Calculated properties

Crystal  Symmetry  Functional  Result
hexagonal LaPt$_5$  No. 191  GGA-PBEsol  unit cell volume 109.5 Å³; number of atoms in the cell 6
hexagonal ClCuInP  No. 187  SevenNet-0 (machine-learned potential)  volume of the unit cell 95.37 Å³; number of formula units Z 1
monoclinic Al$_3$Fe$_2$Ga  No. 5  CHGNet 0.3.0 (machine-learned potential)  unit-cell volume (12 atoms) 156.4 Å³; volume per atom 13.03 Å³
orthorhombic GaHo$_6$Ni$_2$  No. 71  GGA-PBE  cell volume V (Z = 4) 866.5 Å³; volume per atom 24.07 Å³
fcc Ti  -  GGA-PBEsol  cell volume (4 atoms) 66.40 Å³
NiRh3Al4  P4/mmm  r²SCAN  unit cell volume (8 atoms) 102.9 Å³; volume per atom 12.86 Å³
triclinic KORbSSeSi  No. 2  r²SCAN+rVV10  unit cell volume 315.0 Å³; number of formula units Z 2
hcp Cu  -  PET-OMat-S (machine-learned potential)  unit cell volume (2 atoms) 23.61 Å³